First-principles data

Q: What does PBEsol give for AlTlPAs in P-4m2?
A: The stiffness matrix element C33 is 86.57 GPa, the stiffness matrix element C44 is 40.93 GPa, the VRH Poisson's ratio is 0.289, the isotropic aggregate VP is 4.309 km/s, the isotropic aggregate VS is 2.348 km/s and the θD from elastic constants is 267.5 K.

Task: estimate the r2SCAN result for Ti3C2Al in P63/mmc.
Answer: basal-plane ρe-ph at room temperature 12.34 μΩ·cm, 300 K lattice-scattering resistivity along c 64.53 μΩ·cm, electron-phonon mass enhancement parameter λ 0.198 and electron mean free path at room temperature 12.25 nm
When it is measured, the resistivity is 38.7 μΩ cm (312 MAX phase, 300 K) and the resistivity is 99 μΩ cm (ceramic, along c).

Q: What does r2SCAN+rVV10 with HSE06 band edges give for magnesium-site lithium (LiMg) in MgY2Se4 in Fd-3m (Δμ at the growth limit of lowest defect ΔHf) (remark: further charges may be stable)?
A: The E_form (EF at midgap) is 0.40 eV.

Task: estimate the r2SCAN result for Cu5CaSi2 in Immm.
Answer: bare Drude plasma energy 5.81 eV, lowest principal unscreened plasma frequency 5.45 eV, lowest plasmon excitation energy 15.48 eV, plasmonic figure of merit −ε′/ε″ at 633 nm 0.88, solar absorptance of an opaque sample 33 % and daylight transmission at 10 nm thickness 41 %

Q: What does HSE06 give for SnRu2Er in I4/mmm?
A: The net spin moment is 0.8 μ_B/atom.

Q: What does r2SCAN give for chalcopyrite ZnSnP2 in I-42d?
A: The hole Fröhlich polaron binding energy is 8 meV and the binding energy Eb of the Frohlich electron polaron is 4 meV.

Task: estimate the r2SCAN result for InRh4Sb3 in Pm.
Answer: bulk modulus B 140 GPa

Q: What does vdW-DF2 give for HfAg in P21/m (on the lattice of HfPd)?
A: The DOS near EF (about ±0.2 eV) is 1.120 states/eV per atom and the ⟨vF⟩ is 2.489 10⁵ m/s.

Q: What does r2SCAN give for AgMgSc3 in Cmcm?
A: The net spin moment is 0.3 μ_B/atom.

Task: estimate the r2SCAN result for UPH in P-6m2.
Answer: principal component of the electric field gradient at the phosphorus site 0.31 ×10²¹ V/m², (Vxx − Vyy)/Vzz at the P site 0.00, principal component of the electric field gradient at the hydrogen site -0.58 ×10²¹ V/m², (Vxx − Vyy)/Vzz at the H site 0.00, magnitude of the H quadrupole coupling constant 0.040 MHz and highest NQR transition frequency for H 0.030 MHz

Q: What does r2SCAN + spin-orbit coupling give for mobile holes (h⁺) in Mo2Ta2O11 in R-3m?
A: The S (300 K, doping 1e+18 cm⁻³) is 784 μV/K, the S (300 K, doping 1e+19 cm⁻³) is 586 μV/K, the S (300 K, doping 1e+20 cm⁻³) is 389 μV/K and the S (300 K, doping 1e+21 cm⁻³) is 196 μV/K.

Task: estimate the HSE06 + spin-orbit coupling result for holes in Ge5TeSe4 in C2/m.
Answer: S (900 K, doping 1e+18 cm⁻³) 137 μV/K, S (900 K, doping 1e+19 cm⁻³) 237 μV/K and S (900 K, doping 1e+20 cm⁻³) 161 μV/K

Task: estimate the r2SCAN with HSE06 band edges result for a gallium-on-indium antisite defect (GaIn) in ordered In0.25Ga0.75N in P3m1 (chemical potential limit: equilibrium with host decomposition phases) (remark: Its formation energy is below zero at every Fermi level, so either the crystal takes up this defect in bulk, or a competing phase that would limit it isn't listed).
Answer: energy of formation for net charge +1 with the electron chemical potential at the VBM -0.26 eV and energy of formation for net charge 0 with the electron chemical potential at the VBM -0.57 eV

Q: What does BLYP give for B2 CoTi?
A: The spin moment per Ti atom is 0.02 Bohr magnetons and the spin moment per Co atom is 0.97 Bohr magnetons.

Task: estimate the r2SCAN result for Al2Ga5Zn in P-1.
Answer: imaginary part of the interband dielectric function at 3 eV 5.0 and imaginary part of the interband dielectric function at 5 eV 0.97

Q: What does r2SCAN + spin-orbit coupling give for AuRbI3 in C2/m (remark: The undoped crystal's own electrons and holes change the coefficient by 10 μV/K or more up to 10¹⁹ per cm³ at 600 K and up to 10²⁰ at 900 K, and the second set's often at heavier doping and lower temperature too. Those values, of which some even have their sign reversed, hang on the gap, and on giving electrons and holes the same relaxation time. r2SCAN usually makes a gap too narrow. HSE06 gives these bands a gap of 0.79 eV)?
A: The undoped electrical conductivity over relaxation time at room temperature is 0.00029 ×10¹⁸ per Ω m s, the undoped electrical conductivity over relaxation time at 600 K is 0.095 ×10¹⁸ per Ω m s and the undoped electrical conductivity over relaxation time at 900 K is 0.79 ×10¹⁸ per Ω m s.

Q: What does HSE06 give for rhombohedral praseodymium aluminate (remark: 4f levels left out)?
A: The theoretical Eg^dir is 5.51 eV.

Task: estimate the r2SCAN result for Zr2S3 in P21/m.
Answer: Fermi-level density of states 0.19 per eV per atom

Q: What does r2SCAN give for Zn2Ca6N in Fm-3m?
A: The CIE 1976 lightness is 73, the CIELAB a* is 3, the CIELAB b* is 6 and the chroma C* is 6.

Q: What does r2SCAN give for MoZrP in P-62m?
A: The ωp (E ∥ a) is 2.0 eV and the ħω_p,c is 3.0 eV.

Task: estimate the r2SCAN result for MgBa4Si2N6 in Fddd.
Answer: modulus of elasticity in shear 31.2 GPa, Young modulus 83.0 GPa, ν 0.33, mass per unit volume 5.18 g/cm3, K 79.7 GPa and universal anisotropic index 2.1

Q: What does r2SCAN give for Al2MoV5 in P-4m2?
A: The maximum ρλ over the transport axes is 16.2 ×10⁻¹⁶ Ω m² and the current spin polarization is -50 %.

Task: estimate the r2SCAN result for Ba2Sr3Au4 in P21/c.
Answer: DOS at EF with SOC 0.58 per eV per atom

Q: What does r2SCAN give for Mn12Zr in C2?
A: The average partial charge on zirconium by Bader partitioning is 1.44 e and the average partial charge on manganese by Bader partitioning is -0.12 e.